{"formula": "NbMoO4", "sg": "P21/c, no. 14", "xc": "PET-OMat-S (machine-learned potential)", "unit cell volume (Z = 2) [Å³]": 137.1, "volume per atom [Å³]": 11.43}
{"formula": "TaFeSi", "sg": "Pnma", "xc": "r2SCAN meta-GGA", "unit cell volume (Z = 4) [Å³]": 163.6, "volume per atom [Å³]": 13.63}
{"formula": "As8Te9", "sg": "R-3m, no. 166", "xc": "DFT-LDA", "cell volume (hexagonal axes) [Å³]": 1328, "number of formula units Z": 3}
{"formula": "ScZrRu2", "sg": "P4/mmm, no. 123", "xc": "MACE-MPA-0 (machine-learned potential)", "cell volume V [Å³]": 68.64, "number of formula units Z": 1}
{"formula": "Ba4Au7AlF32", "sg": "P1, no. 1", "xc": "r2SCAN meta-GGA", "volume of the conventional unit cell (44 atoms) [Å³]": 718.5}
{"formula": "CsCl-type TiOs", "xc": "revPBE", "unit cell volume [Å³]": 29.98, "number of formula units Z": 1}
{"formula": "Sr8Ag", "sg": "I4/mmm, no. 139", "xc": "DFT (PBEsol)", "conventional cell volume [Å³]": 822.2, "number of atoms in the cell": 18}
{"formula": "Rb6CoGe2O8", "sg": "P-1, no. 2", "xc": "PBE+U", "unit cell volume (Z = 1) [Å³]": 360.2}
{"formula": "KNbS2", "sg": "P63/mmc, no. 194", "xc": "r²SCAN+rVV10", "cell volume [Å³]": 158.5, "number of formula units Z": 2, "volume per atom [Å³]": 19.81}
{"formula": "CaMgHf2P4", "sg": "P4/mmm", "xc": "MACE-MPA-0 (machine-learned potential)", "volume of the unit cell (8 atoms) [Å³]": 153.9}
{"formula": "Cu2GaFeS4", "sg": "C2, no. 5", "xc": "MACE-MPA-0 (machine-learned potential)", "volume of the conventional unit cell (Z = 2) [Å³]": 300.8}
{"formula": "Ba2Mg6In", "sg": "C2/m, no. 12", "xc": "r2SCAN meta-GGA", "volume of the unit cell [Å³]": 547.2, "number of atoms in the cell": 18}
{"formula": "L12 LuPd3", "xc": "B3LYP", "conventional cell volume (Z = 1) [Å³]": 70.40}
{"formula": "SnSiO3", "sg": "P2/c, no. 13", "xc": "r2SCAN meta-GGA", "volume of the unit cell (60 atoms) [Å³]": 892.2}
{"formula": "Hf3TaS5Te3", "sg": "P3m1, no. 156", "xc": "optB88-vdW", "volume of the conventional unit cell (12 atoms) [Å³]": 297.7}
{"formula": "Ag4Bi2O5", "sg": "Pnna, no. 52", "xc": "r²SCANh", "unit-cell volume (44 atoms) [Å³]": 729.5}
{"formula": "La2OsGe2", "sg": "Cmcm", "xc": "r²SCAN+rVV10", "unit cell volume (20 atoms) [Å³]": 476.2}
{"formula": "Li5V3O8", "sg": "C2/m, no. 12", "xc": "r²SCAN+U", "cell volume V (32 atoms) [Å³]": 273.0}
{"formula": "MnSn3", "sg": "P-1, no. 2", "xc": "r2SCAN meta-GGA", "unit-cell volume [Å³]": 193.5, "number of atoms in the cell": 8}
{"formula": "rock-salt CoO", "sg": "Fm-3m", "xc": "DFT (PBE)", "remark": "not the ground state", "unit-cell volume (8 atoms) [Å³]": 76.39}
{"formula": "Rb2CdF4", "sg": "I4/mmm, no. 139", "xc": "r²SCAN+rVV10", "unit-cell volume (Z = 2) [Å³]": 265.0}
{"formula": "NiAlGe", "sg": "F-43m, no. 216", "xc": "r2SCAN meta-GGA", "unit cell volume [Å³]": 174.7, "number of formula units Z": 4, "volume per atom [Å³]": 14.56}
{"formula": "Bi4O4Se3", "sg": "Amm2, no. 38", "xc": "HSE06 hybrid DFT", "conventional cell volume (22 atoms) [Å³]": 433.4}
{"formula": "Lu2Pt10AsP", "sg": "I4/mmm, no. 139", "xc": "DFT (PBEsol)", "unit cell volume (28 atoms) [Å³]": 450.8, "volume per atom [Å³]": 16.10}
{"formula": "Sc6Zn6SnPb2", "sg": "C2/m, no. 12", "xc": "DFT (PBEsol)", "unit cell volume [Å³]": 570.4, "number of atoms in the cell": 30}
{"formula": "Na3SmBr6", "sg": "R3, no. 146", "xc": "r²SCAN+rVV10", "volume of the unit cell (hexagonal axes, Z = 3) [Å³]": 916.2}
{"formula": "Cd2Fe3Si", "sg": "R-3m, no. 166", "xc": "HSE06 hybrid DFT", "cell volume V (hexagonal axes) [Å³]": 278.2, "number of formula units Z": 3}
{"formula": "Ag2AlBSe4", "sg": "I-4", "xc": "r²SCAN+rVV10", "volume of the conventional unit cell [Å³]": 344.6, "number of formula units Z": 2, "volume per atom [Å³]": 21.54}
{"formula": "Co4Pt3Cu5", "sg": "Pmm2, no. 25", "xc": "PET-OMat-S (machine-learned potential)", "volume of the conventional unit cell (Z = 1) [Å³]": 152.7}
{"formula": "AgMg2InTe4", "sg": "I-42m, no. 121", "xc": "r²SCAN+rVV10", "unit-cell volume [Å³]": 534.7, "number of atoms in the cell": 16}
{"formula": "NaTi2CAs", "sg": "P4mm, no. 99", "xc": "DFT (PBEsol)", "volume of the conventional unit cell (Z = 1) [Å³]": 95.17, "volume per atom [Å³]": 19.03}
{"formula": "alpha-MgCl2", "sg": "R-3m, no. 166", "xc": "revPBE+D3", "conventional cell volume (hexagonal axes, 9 atoms) [Å³]": 202.7}